Computed values

Q: What does DFT (r2SCAN) give for Ca2Ni6P5 [I4/mmm, No. 139]?
A: The cell volume (26 atoms) is 350.7 Å³.

Task: estimate the PET-OMat-S (machine-learned potential) result for Pb4SeSTe2 [P4/mmm, No. 123].
Answer: cell volume V 257.6 Å³, number of formula units Z 1 and volume per atom 32.20 Å³